Computed values

When BaCdPH [P6_3mc] is calculated with r²SCAN, the unit cell volume (8 atoms) is 186.0 Å³.

When pyrite FeS2 [Pa-3] is calculated with r²SCAN, the unit cell volume (12 atoms) is 157.8 Å³.

We ran PET-MAD-S 1.6 (machine-learned potential) on Mg2STe [R3m] and found that its volume of the unit cell (hexagonal axes) is 333.1 Å³ and its number of formula units Z is 3.

We ran r²SCAN+rVV10 on C2H8Cl6CuNZr [P2_1/c] and found that its unit cell volume is 1116 Å³ and its number of formula units Z is 4.

When Sn3Te4 [R-3m] is calculated with r²SCAN+rVV10, the cell volume V (hexagonal axes, 21 atoms) is 667.4 Å³ and the volume per atom is 31.78 Å³.

When In4PAs3 [P-4m2] is calculated with AM05, the unit-cell volume is 221.3 Å³, the number of formula units Z is 1 and the volume per atom is 27.66 Å³.

When Na2O [Fm-3m] is calculated with GGA-PBE, the conventional cell volume is 176.3 Å³ and the number of formula units Z is 4.

We ran HSE on scheelite-type RbO4I and found that its cell volume is 474.0 Å³ and its number of formula units Z is 4.

We ran PET-MAD-S 1.6 (machine-learned potential) on ZnGeN2 [R3m] and found that its volume of the conventional unit cell (hexagonal axes, 12 atoms) is 138.2 Å³.

When ErCo3P2 [Pmmn] is calculated with r²SCAN, the unit cell volume (Z = 6) is 458.3 Å³.

When beta-VO(PO4) is calculated with r²SCAN, the conventional cell volume is 329.3 Å³, the number of atoms in the cell is 28 and the volume per atom is 11.76 Å³.

We ran rigid-ion Morse (force field) on CuAl5O8 [Pmna] and found that its cell volume V is 236.4 Å³ and its number of formula units Z is 2.

When SrCa [Pm-3m] is calculated with GGA-PBE, the unit cell volume is 95.62 Å³, the number of formula units Z is 1 and the volume per atom is 47.81 Å³.

We ran r²SCAN on Zr2Tc [Cmcm] and found that its cell volume (Z = 4) is 235.3 Å³.

When HfTa3Nb2Au2 [I4mm] is calculated with MS1, the conventional cell volume (16 atoms) is 284.7 Å³.

We ran r²SCAN+rVV10 on TiSnO4 [I-4m2] and found that its volume of the unit cell is 150.4 Å³ and its number of formula units Z is 2.

We ran PET-OMat-S (machine-learned potential) on Sc2Cu2GeSiSb2 [P-4m2] and found that its unit cell volume is 148.8 Å³ and its number of formula units Z is 1.

When Ba4AlSn3 [Pmm2] is calculated with GGA-PBE, the cell volume is 318.2 Å³ and the number of atoms in the cell is 8.

When Cs2AgInCl6 double perovskite [Fm-3m] is calculated with LDA, the volume of the conventional unit cell (Z = 4) is 1058 Å³.

When KTl2InF4 [Pm] is calculated with LDA, the cell volume (8 atoms) is 151.5 Å³.

When Cu2BeSnS4 [I-42m] is calculated with r²SCAN+rVV10, the unit cell volume (16 atoms) is 289.8 Å³ and the volume per atom is 18.11 Å³.

We ran r²SCAN+rVV10 on La2Cu2Br [P-6m2] and found that its unit cell volume is 127.4 Å³ and its number of formula units Z is 1.

We ran PET-OMat-S (machine-learned potential) on HfZr2NbO8 [R-3m] and found that its unit cell volume (hexagonal axes) is 394.9 Å³ and its number of atoms in the cell is 36.

When Zr2Se5S [Pm] is calculated with GFN1-xTB (tight binding), the unit cell volume (8 atoms) is 171.1 Å³.

When 2H-GaSb is calculated with GGA-PBEsol, the unit cell volume (Z = 2) is 114.0 Å³.

When Ti [Im-3m] is calculated with MEAM (force field), the volume of the conventional unit cell (2 atoms) is 34.84 Å³ and the volume per atom is 17.42 Å³.

We ran GGA-PBE on CuRu3Al2 [P-3m1] and found that its unit cell volume (Z = 1) is 80.27 Å³.

When anatase HfO2 [I41/amd] is calculated with SevenNet-0 (machine-learned potential), the volume of the conventional unit cell is 170.8 Å³ and the number of atoms in the cell is 12.

We ran r²SCAN on Sc6RuIn3 [P2_1/m] and found that its unit cell volume is 431.2 Å³ and its number of formula units Z is 2.

When Sc2NH [P3m1] is calculated with r²SCAN, the conventional cell volume is 48.56 Å³, the number of formula units Z is 1 and the volume per atom is 12.14 Å³.

When Sc6Ru5Sb [Immm] is calculated with r²SCAN, the unit cell volume is 412.6 Å³ and the number of atoms in the cell is 24.

We ran GGA-PBEsol on Mg6FeCoC8 [P-1] and found that its conventional cell volume (16 atoms) is 182.9 Å³ and its volume per atom is 11.43 Å³.